Computed values

Crystal, Symmetry, Method, Average Bader volume per Cu atom [Å^3], Average Bader volume per Fe atom [Å^3], Average Bader volume per V atom [Å^3], Average Bader volume per P atom [Å^3], Average Bader volume per O atom [Å^3]
Cu2FeV3(PO4)6, P1, r²SCAN+U, 11.6, 7.3, 6.8, 2.8, 14.9